Calculated properties

Formula	Space group	Method	Result
cubic CaPdAgSn	F-43m, #216	r2SCAN	n(Pd 4d) per atom summed over filled states 9.5; mean energy of the filled palladium 4d states measured from the Fermi level -2.75 eV; n(Ag 4d) per atom summed over filled states 9.8; mean energy of the filled silver 4d states measured from the Fermi level -5.29 eV; n(Sn 5s) per atom summed over filled states 1.6; mean energy of the filled tin 5s states measured from the Fermi level -7.54 eV
rhombohedral CaAl2As2O7	R32, #155	r2SCAN	n(Al 3p) per atom summed over filled states 0.7; centre of gravity of the occupied Al 3p states with respect to the top of the valence band -3.70 eV; n(As 4s) per atom summed over filled states 1.3; centre of gravity of the occupied As 4s states with respect to the top of the valence band -6.63 eV; n(As 4p) per atom summed over filled states 1.7; centre of gravity of the occupied As 4p states with respect to the top of the valence band -3.64 eV
rhombohedral Sc4CoRh2Au	R-3m, #166	r2SCAN	n(Au 5d) per atom summed over filled states 9.5; mean energy of the filled gold 5d states measured from the Fermi level -5.59 eV
hexagonal La2RuAl3	P63/mmc, #194	r2SCAN	n(Al 3p) per atom summed over filled states 2.1; mean energy of the filled aluminum 3p states measured from the Fermi level -2.58 eV
cubic TaNb6In	Pm-3, #200	r2SCAN	n(Ta 5d) per atom summed over filled states 3.8; mean energy of the filled tantalum 5d states measured from the Fermi level -1.77 eV; n(Nb 4d) per atom summed over filled states 4.2; mean energy of the filled niobium 4d states measured from the Fermi level -1.70 eV; n(In 5s) per atom summed over filled states 1.0; mean energy of the filled indium 5s states measured from the Fermi level -6.45 eV
NH4LuP2O7	P21/c	r2SCAN	n(N 2p) per atom summed over filled states 4.2; centre of gravity of the occupied N 2p states with respect to the top of the valence band -7.12 eV; n(H 1s) per atom summed over filled states 0.4; centre of gravity of the occupied H 1s states with respect to the top of the valence band -7.17 eV; n(Lu 5d) per atom summed over filled states 1.2; centre of gravity of the occupied Lu 5d states with respect to the top of the valence band -3.34 eV
Zn4Ga4Al3	P-1	r2SCAN	n(Al 3p) per atom summed over filled states 2.5; mean energy of the filled aluminum 3p states measured from the Fermi level -4.45 eV
cubic CuMn2Te4	Fd-3m, #227	r2SCAN+rVV10	n(Cu 3d) per atom summed over filled states 9.8; mean energy of the filled copper 3d states measured from the Fermi level -2.79 eV; n(Mn 3d) per atom summed over filled states 5.5; mean energy of the filled manganese 3d states measured from the Fermi level -3.51 eV; n(Te 5s) per atom summed over filled states 1.9; mean energy of the filled tellurium 5s states measured from the Fermi level -11.47 eV